Calculated properties

SmFeSi (samarium iron silicide) (space group P4/nmm)
functional: DFT (r2SCAN)
volume of the unit cell: 114.1 Å³
number of atoms in the cell: 6

Al$_6$FeGe$_4$S$_{12}$ (space group I-43m)
functional: r2SCAN+rVV10
unit-cell volume: 1049 Å³
number of formula units Z: 2